Calculated properties

ScAsS<sub>3</sub> (P2<sub>1</sub>/m, no. 11) was studied in r2SCAN+D4, where its unit cell volume equals 215.6 Å³ and its number of formula units Z equals 2.
Na5LiCl3Br3 (P1) was studied in r²SCAN, where its unit cell volume equals 362.9 Å³ and its number of atoms in the cell equals 12.
CSi3 (R3m) was studied in Tersoff (force field), where its unit cell volume (hexagonal axes) equals 173.1 Å³ and its number of atoms in the cell equals 12.
Mn<sub>2</sub>CoSn (F-43m, no. 216) was studied in PET-OMat-S (machine-learned potential), where its unit cell volume (Z = 4) equals 220.9 Å³.
Within LDA, Zn<sub>2</sub>In (Pmmn, no. 59) is found to have a unit cell volume (Z = 2) of 107.7 Å³.
Cd<sub>2</sub>SnS<sub>2</sub>Te (Imm2, no. 44) was studied in PET-OMat-S (machine-learned potential), where its unit cell volume (12 atoms) equals 297.7 Å³ and its volume per atom equals 24.81 Å³.
Within GGA-PBEsol, MgAg<sub>2</sub>SiTe<sub>4</sub> (Fmm2, no. 42) is found to have a unit cell volume of 974.4 Å³, a number of atoms in the cell of 32 and a volume per atom of 30.45 Å³.
hexagonal Pt<sub>2</sub>Si was studied in PET-OMat-S (machine-learned potential), where its unit cell volume equals 133.8 Å³ and its number of formula units Z equals 3.
Within MS1, InGa<sub>2</sub>AlN<sub>2</sub>P<sub>2</sub> (Pm, no. 6) is found to have a unit cell volume of 132.3 Å³, a number of formula units Z of 1 and a volume per atom of 16.54 Å³.
Within LDA, Nb2Al (I4/mcm) is found to have a unit cell volume of 199.8 Å³ and a number of formula units Z of 4.
Within GGA-PBEsol, Ag<sub>2</sub>SnTe<sub>3</sub> (Imm2, no. 44) is found to have a unit cell volume (Z = 2) of 386.3 Å³.
Cu<sub>2</sub>CdGeTe<sub>4</sub> (I-4, no. 82) was studied in GGA-PBE, where its unit cell volume equals 474.4 Å³ and its number of atoms in the cell equals 16.
Ca2CuO2Cl2 (I4/mmm) was studied in r2SCAN+rVV10, where its unit cell volume equals 220.4 Å³ and its number of atoms in the cell equals 14.
PdTaNbTe<sub>6</sub> (Cm, no. 8) was studied in r2SCAN+rVV10, where its unit cell volume (Z = 2) equals 493.0 Å³.
Within r²SCAN, Ca<sub>2</sub>YFe<sub>6</sub>As<sub>6</sub> (I4/mmm, no. 139) is found to have a unit cell volume (Z = 2) of 544.2 Å³.
Within r2SCAN+SOC, La<sub>2</sub>PtAgZn<sub>4</sub> (Amm2, no. 38) is found to have a unit cell volume (16 atoms) of 322.3 Å³ and a volume per atom of 20.14 Å³.